{"compound": "TaCoCu2Al4", "space_group": "P4/mmm", "method": "DFT-PBEsol", "volume of the conventional unit cell [Å³]": 108.4, "number of formula units Z": 1}
{"compound": "A15 Ta3Ge", "method": "PET-OMAD-S (machine-learned potential)", "volume of the conventional unit cell (8 atoms) [Å³]": 133.7}
{"compound": "La5MgPdSi3", "space_group": "Imm2", "method": "DFT-r2SCAN", "unit cell volume (Z = 4) [Å³]": 1074}
{"compound": "Co7Ni", "space_group": "P-6m2", "method": "DFT-PBEsol", "volume of the conventional unit cell (Z = 1) [Å³]": 82.60}
{"compound": "KCaCO3F", "space_group": "P-6m2", "method": "PET-OMat-S (machine-learned potential)", "volume of the conventional unit cell (Z = 1) [Å³]": 104.0, "volume per atom [Å³]": 14.85}
{"compound": "MgIn2SnO6", "space_group": "P-3m1", "method": "HSE06+D3", "volume of the unit cell (Z = 1) [Å³]": 128.5}
{"compound": "Hf4O2N3", "space_group": "Cm", "method": "DFT-r2SCAN", "unit cell volume (18 atoms) [Å³]": 218.8, "volume per atom [Å³]": 12.15}
{"compound": "Co2Sn3", "space_group": "P6_3/mmc", "method": "DFT-PBEsol", "unit cell volume (Z = 2) [Å³]": 180.4, "volume per atom [Å³]": 18.04}
{"compound": "KInF2Cl2", "space_group": "P4/mmm", "method": "DFT-PBEsol", "conventional cell volume [Å³]": 141.4, "number of formula units Z": 1}
{"compound": "RbInO", "space_group": "C2/m", "method": "vdW-DF3-opt2", "cell volume V (12 atoms) [Å³]": 295.1}
{"compound": "Ga2Al3P5", "space_group": "R3m", "method": "GFN1-xTB (tight binding)", "unit-cell volume (hexagonal axes, 30 atoms) [Å³]": 654.6, "volume per atom [Å³]": 21.82}
{"compound": "tantalum arsenide", "space_group": "Fm-3m", "method": "PET-OMat-S (machine-learned potential)", "volume of the conventional unit cell [Å³]": 146.6, "number of atoms in the cell": 8}
{"compound": "tetragonal strontium stannate", "method": "DFT-PBEsol", "unit-cell volume (20 atoms) [Å³]": 264.4}
{"compound": "Na2CdOF2", "space_group": "I4/mmm", "method": "r2SCAN+rVV10", "unit-cell volume [Å³]": 148.0, "number of atoms in the cell": 12}
{"compound": "Al4B3N3As4", "space_group": "R3m", "method": "DFT-r2SCAN", "conventional cell volume (hexagonal axes, 42 atoms) [Å³]": 565.1, "volume per atom [Å³]": 13.45}
{"compound": "V6SnPb", "space_group": "Pm-3", "method": "DFT-r2SCAN", "unit-cell volume [Å³]": 122.2, "number of atoms in the cell": 8, "volume per atom [Å³]": 15.28}
{"compound": "IrRhPt2O8", "space_group": "Pmmm", "method": "MACE-MPA-0 (machine-learned potential)", "cell volume (Z = 1) [Å³]": 134.2, "volume per atom [Å³]": 11.18}
{"compound": "SrMg2Sb2", "space_group": "P-3m1", "method": "DFT-r2SCAN", "conventional cell volume (Z = 1) [Å³]": 152.1}
{"compound": "Cs2GeCl5Br", "space_group": "I4mm", "method": "HISS", "unit cell volume [Å³]": 575.5, "number of formula units Z": 2, "volume per atom [Å³]": 31.97}
{"compound": "Cs2ThI6", "space_group": "Fm-3m", "method": "DFT-r2SCAN", "volume of the conventional unit cell [Å³]": 1801, "number of formula units Z": 4}
{"compound": "Zn4SSe3", "space_group": "Cm", "method": "DFT-PBEsol", "cell volume V [Å³]": 344.4, "number of formula units Z": 2}
{"compound": "LaMg3As3", "space_group": "R3m", "method": "r2SCAN+rVV10", "conventional cell volume (hexagonal axes) [Å³]": 492.7, "number of atoms in the cell": 21}
{"compound": "D03-ordered triiron aluminide", "method": "DFT (LDA)", "conventional cell volume [Å³]": 176.2, "number of formula units Z": 4}
{"compound": "Mo5P3", "space_group": "I4/mcm", "method": "r2SCAN+rVV10", "volume of the unit cell (Z = 4) [Å³]": 442.2}